Computed values

Within r2SCAN, Ba2PtAmO6 [C2/m] is found to have a m*h (15° off [10−1]) of 4.7 m_e, a hole effective mass along [010] of 5.6 m_e and a m*h (15° off [101]) of 5.9 m_e.
VMo3 [Immm] was studied in r2SCAN, where its C11 equals 470 GPa, its C12 equals 152 GPa, its C13 equals 148 GPa, its C22 equals 397 GPa, its C23 equals 222 GPa and its C33 equals 394 GPa.
Bi2Sn3Te2S4 [R-3m] was studied in HSE06, where its computed minimum vertical gap between the valence and conduction bands equals 0.26 eV, its computed SOC-corrected band gap equals 0.08 eV and its computed lowest direct bandgap including spin-orbit interaction equals 0.10 eV.
LaPdIrO6 [P-31c] was studied in r2SCAN, where its modulus of elasticity in shear equals 45.4 GPa, its modulus of elasticity in tension equals 124 GPa, its Poisson ratio equals 0.36, its volumetric mass density equals 7.27 g/cc, its bulk modulus (K) equals 142 GPa and its universal anisotropy index (5G_V/GR + KV/KR − 6) equals 0.83.
Interstitial W in 4H-SiC [P63mc] was studied in HSE06, where its relaxation energy E_rel (hole capture, initial charge 0) equals 0.41 eV, its mean energy of the phonons coupled to hole capture by a centre of charge 0 equals 77 meV, its lower limit on the Huang–Rhys factor for hole capture by a center of charge 0 equals 5.3, its classical barrier for nonradiative hole capture in charge state 0 equals 1.39 eV and its free-to-bound emission linewidth at 300 K (hole capture in charge state 0) equals 0.44 eV.
Within HSE06, a native Ba interstitial in BaMo3O10 [P2_1/c] (remark: further charges may be stable) is found to have an E(2+/+) - E_VBM of 3.12 eV and an E_CBM - E(2+/+) of 0.65 eV.
The (20-1) surface of beta-Ga2O3 [C2/m] (ending in half a plane of Ga over 2 O, from the bulk band edges) was studied in r2SCAN, where its surface electron affinity equals 4.6 eV. Measurements on Ga2O3 (C2/m) find a surface electron affinity of 4 eV (approximate).
PdPtZn [I4mm] was studied in r2SCAN, where its Pd-4d N(EF) per eV per Pd atom equals 0.28, its Pt-5d N(EF) per eV per Pt atom equals 0.40 and its Zn-3d N(EF) per eV per Zn atom equals 0.009.